First-principles data

crystal & space group & theory & remark & result \\
\hline
Li3NdBi2 & P-3m1, no. 164 & r²SCAN & 4f levels left out & E above hull 0.0 meV/atom; electronic density of states at the Fermi level N(EF) 0.03 per eV per atom; unenhanced Sommerfeld coefficient γ 0.36 mJ/(mol K²); calculated density 6.80 g/cm^3; DFT+SOC formation energy -0.821 eV/atom \\
La2IrGa12 & P4/nbm, no. 125 & r²SCAN & - & E above hull 4 meV/atom; E_coh per atom 3.78 eV/atom; electronic density of states at the Fermi level N(EF) 0.20 per eV per atom; unenhanced Sommerfeld coefficient γ 7.2 mJ/(mol K²); calculated density 7.39 g/cm^3; DFT+SOC formation energy -0.511 eV/atom \\
Sr3AgAl4 & Pmmn, no. 59 & r²SCAN & - & E above hull 44 meV/atom; E_coh per atom 3.08 eV/atom; electronic density of states at the Fermi level N(EF) 0.43 per eV per atom; unenhanced Sommerfeld coefficient γ 8.16 mJ/(mol K²); calculated density 3.45 g/cm^3 \\
Y6Ge2PS3 & C2/m, no. 12 & r²SCAN & - & E above hull 15 meV/atom; E_coh per atom 5.58 eV/atom; electronic density of states at the Fermi level N(EF) 0.18 per eV per atom; unenhanced Sommerfeld coefficient γ 5.0 mJ/(mol K²); calculated density 4.82 g/cm^3 \\
Zr4Nb2In3C3 & C2/c & r²SCAN & - & E above hull 0.0 meV/atom; E_coh per atom 6.21 eV/atom; electronic density of states at the Fermi level N(EF) 0.41 per eV per atom; unenhanced Sommerfeld coefficient γ 11.6 mJ/(mol K²); calculated density 7.40 g/cm^3 \\
Sr3Ag2Zn9 & Immm & r²SCAN & - & E above hull 49 meV/atom; E_coh per atom 1.96 eV/atom; electronic density of states at the Fermi level N(EF) 0.38 per eV per atom; unenhanced Sommerfeld coefficient γ 12.5 mJ/(mol K²); calculated density 6.27 g/cm^3 \\
BaCu2Ga2Al & Cmcm, no. 63 & r²SCAN & - & E above hull 31 meV/atom; E_coh per atom 3.56 eV/atom; electronic density of states at the Fermi level N(EF) 0.23 per eV per atom; unenhanced Sommerfeld coefficient γ 3.18 mJ/(mol K²); calculated density 6.38 g/cm^3 \\
La6CO2N2 & C2/m & r²SCAN & - & E above hull 39 meV/atom; E_coh per atom 5.97 eV/atom; electronic density of states at the Fermi level N(EF) 0.38 per eV per atom; unenhanced Sommerfeld coefficient γ 9.8 mJ/(mol K²); calculated density 6.78 g/cm^3 \\
BaAu4Ga & C2/m, no. 12 & r²SCAN & - & E above hull 60 meV/atom; E_coh per atom 3.59 eV/atom; electronic density of states at the Fermi level N(EF) 0.35 per eV per atom; unenhanced Sommerfeld coefficient γ 4.92 mJ/(mol K²); calculated density 12.26 g/cm^3; DFT+SOC formation energy -0.494 eV/atom \\
Ni5MnO4(BO3)2 & Pmc21, no. 26 & r2SCAN+U & - & E above hull 3 meV/atom; electronic density of states at the Fermi level N(EF) 0.19 per eV per atom; unenhanced Sommerfeld coefficient γ 8.1 mJ/(mol K²); calculated density 5.28 g/cm^3 \\
Ba4ZnIn & P4/mmm & r2SCAN+rVV10 & - & E above hull 25 meV/atom; E_coh per atom 2.48 eV/atom; electronic density of states at the Fermi level N(EF) 0.61 per eV per atom; unenhanced Sommerfeld coefficient γ 8.64 mJ/(mol K²); calculated density 4.50 g/cm^3 \\
AcReN2H & P4/mmm, no. 123 & r²SCAN & - & E above hull 13 meV/atom; E_coh per atom 5.41 eV/atom; electronic density of states at the Fermi level N(EF) 0.24 per eV per atom; unenhanced Sommerfeld coefficient γ 2.80 mJ/(mol K²); calculated density 11.76 g/cm^3; DFT+SOC formation energy -0.801 eV/atom \\